Calculated properties

Compound & Space group & Case & Functional & Result \\
\hline
Tl2ZrF6 & P-3m1 & (10-10) surface, 10.5 Å film & HSE06 & calculated min. direct gap 6.498 eV \\
BeCu2SnTe4 & I-4 & -2.4% [100] uniaxial strain, lateral dimensions fixed & HSE06 & calculated min. direct gap 1.077 eV; strain energy 3.787 meV atom⁻¹; applied uniaxial stress (σ > 0 for tension) -1.880 GPa \\
Ag2GaBSe4 & I-4 & - & r2SCAN-L & calculated min. direct gap 1.188 eV \\
CuIrSnS4 & Imma & - & HSE06 & calculated min. direct gap 1.547 eV \\